Computed values

monoclinic PuNbO4 (#15)
functional: DFT (r2SCAN)
D_calc: 8.45 g cm⁻³
energy above the convex hull of competing phases: -81 meV/atom
energy of cohesion: 6.77 eV per atom
lab value: density = 8.29 g/cm³ (monoclinic)

monoclinic SrLaFeSnO6 (#7)
functional: r2SCAN+U
D_calc: 6.45 g cm⁻³
energy above the convex hull of competing phases: 24 meV/atom

Cd3Zn12RuSe16 (I-42m)
functional: DFT (r2SCAN)
D_calc: 5.42 g cm⁻³
energy above the convex hull of competing phases: 87 meV/atom
energy of cohesion: 2.83 eV per atom

Eu3U2O10 (C2/m)
functional: DFT (r2SCAN)
remark: elastically unstable
D_calc: 9.21 g cm⁻³

hexagonal HoNbB4 (#191)
functional: DFT (r2SCAN)
D_calc: 8.09 g cm⁻³
energy above the convex hull of competing phases: -91 meV/atom
density of states at the Fermi energy: 0.16 per eV per atom

monoclinic InHCl2 (#11)
functional: rev-vdW-DF2
D_calc: 2.954 g cm⁻³
average nearest-neighbor distance ⟨dNN⟩: 1.947 angstrom
cell parameter along the b axis: 4.607 angstrom
lattice parameter c: 10.68 angstrom
lattice angle β of the conventional cell: 99.96 °
⟨d⟩ from the In site to its 9 NNs: 3.272 angstrom

tetragonal FeCuSb (#129)
functional: DFT (r2SCAN)
D_calc: 8.37 g cm⁻³
energy above the convex hull of competing phases: 47 meV/atom
energy of cohesion: 3.65 eV per atom
density of states at the Fermi energy: 0.38 per eV per atom

wurtzite cobalt monoxide
functional: r2SCAN+U
D_calc: 5.21 g cm⁻³
energy above the convex hull of competing phases: -72 meV/atom
lab value: CoO (cubic, Fm-3m): density = 6.43 g/cm³

PdIn (Pnma)
functional: DFT (PBEsol)
D_calc: 10.33 g cm⁻³
average nearest-neighbor distance ⟨dNN⟩: 2.739 angstrom
a-axis length: 5.788 angstrom
cell parameter along the b axis: 4.482 angstrom
lattice parameter c: 5.481 angstrom
⟨d⟩ from the In site to its 6 NNs: 2.776 angstrom

monoclinic C4H6DyFO6 (#12)
functional: r2SCAN+rVV10
D_calc: 3.27 g cm⁻³

triclinic Sr3RhO5 (#2)
functional: DFT (r2SCAN)
D_calc: 5.66 g cm⁻³
energy above the convex hull of competing phases: 19 meV/atom
energy of cohesion: 5.16 eV per atom
density of states at the Fermi energy: 0.23 per eV per atom

KBa5Hf4OsReO18 (P2/m)
functional: DFT (r2SCAN)
D_calc: 8.36 g cm⁻³
energy above the convex hull of competing phases: 43 meV/atom
energy of cohesion: 6.52 eV per atom

trigonal Zr16C (#164), spin-restricted
functional: DFT (r2SCAN)
D_calc: 6.37 g cm⁻³
energy of cohesion: 5.90 eV per atom
density of states at the Fermi energy: 0.626 per eV per atom

melt-quenched amorphous niobium titanium silicon oxide (Nb0.47Ti0.38Si0.15O2.235)
functional: r2SCAN+rVV10
remark: a learned potential made the glass
material density: 3.859 g cm⁻³
Young's modulus E: 82.112 GPa
average cation coordination: 5.185
mean bond distance: 1.889 angstrom
formation energy: -2.999 eV per atom

CoFePdNi (P2/m)
functional: DFT (PBEsol)
D_calc: 9.792 g cm⁻³
average nearest-neighbor distance ⟨dNN⟩: 2.527 angstrom
a-axis length: 4.448 angstrom
cell parameter along the b axis: 2.558 angstrom
lattice parameter c: 4.465 angstrom
lattice angle β of the conventional cell: 110.9 °

orthorhombic LaSc2N3 (#71)
functional: DFT (r2SCAN)
D_calc: 5.27 g cm⁻³
energy above the convex hull of competing phases: 152 meV/atom
energy of cohesion: 6.20 eV per atom

melt-quenched amorphous Se-Ge-As (21 at.% Ge and 9 at.% As, balance Se)
functional: r2SCAN+rVV10
remark: a learned potential made the glass
material density: 4.15 g cm⁻³

tetragonal Mg8Ga (#139)
functional: DFT (r2SCAN)
D_calc: 2.28 g cm⁻³
energy above the convex hull of competing phases: 34 meV/atom
energy of cohesion: 1.86 eV per atom
density of states at the Fermi energy: 0.35 per eV per atom

melt-quenched amorphous yttrium hafnium zirconium silicon oxide (Y0.55Hf0.2Zr0.2Si0.05O1.725)
functional: r2SCAN+rVV10
remark: a learned potential made the glass
material density: 5.974 g cm⁻³
Young's modulus E: 117 GPa
average cation coordination: 6.22
mean bond distance: 2.199 angstrom
formation energy: -3.75 eV per atom

cubic EuMn7O12 (#204)
functional: r2SCAN+U
D_calc: 5.87 g cm⁻³

CuAu-I GaAlAs2
functional: r2SCAN+rVV10
D_calc: 4.53 g cm⁻³
energy above the convex hull of competing phases: 4 meV/atom
energy of cohesion: 3.74 eV per atom

trigonal Mg3Fe8Al (#156)
functional: DFT (r2SCAN)
D_calc: 5.39 g cm⁻³
energy above the convex hull of competing phases: 174 meV/atom
energy of cohesion: 3.73 eV per atom
density of states at the Fermi energy: 0.64 per eV per atom

orthorhombic ZnFeO2 (#38)
functional: r2SCAN+U
D_calc: 5.48 g cm⁻³
energy above the convex hull of competing phases: 60 meV/atom

Ir3GeTe (P4/nmm)
functional: r2SCAN+rVV10
D_calc: 13.55 g cm⁻³
energy above the convex hull of competing phases: 249 meV/atom
energy of cohesion: 5.84 eV per atom
density of states at the Fermi energy: 0.68 per eV per atom

FePdP (Pnma)
functional: DFT (r2SCAN)
D_calc: 8.50 g cm⁻³
energy above the convex hull of competing phases: 61 meV/atom
energy of cohesion: 4.42 eV per atom
density of states at the Fermi energy: 0.34 per eV per atom

amorphous Ge31Sb16As11Se42
functional: r2SCAN+rVV10
remark: a learned potential made the glass
material density: 4.96 g cm⁻³

LaGa3O6 (P63/mmc)
functional: DFT (r2SCAN)
D_calc: 4.86 g cm⁻³
energy above the convex hull of competing phases: 259 meV/atom
energy of cohesion: 5.22 eV per atom

tetragonal Ag2CuAsSe4 (#82)
functional: r2SCAN+rVV10
D_calc: 5.82 g cm⁻³

cubic LiBa4Sb3O12 (#229)
functional: DFT (r2SCAN)
D_calc: 6.61 g cm⁻³
energy above the convex hull of competing phases: -41 meV/atom
energy of cohesion: 4.95 eV per atom

tetragonal TiCu5As (#123)
functional: DFT (r2SCAN)
D_calc: 7.490 g cm⁻³
average nearest-neighbor distance ⟨dNN⟩: 2.529 angstrom
a-axis length: 3.745 angstrom
lattice parameter c: 6.965 angstrom
avg. 1NN shell distance (Cu site): 2.613 angstrom

melt-quenched amorphous (Al0.5Y0.28Sc0.13La0.09)2O3
functional: r2SCAN+rVV10
remark: a learned potential made the glass
material density: 4.238 g cm⁻³
Young's modulus E: 120.325 GPa
average cation coordination: 5.388
mean bond distance: 2.100 angstrom
formation energy: -3.540 eV per atom

trigonal Li2TeCl6 (#162)
functional: r2SCAN+rVV10
D_calc: 2.84 g cm⁻³
energy above the convex hull of competing phases: 9 meV/atom
energy of cohesion: 2.89 eV per atom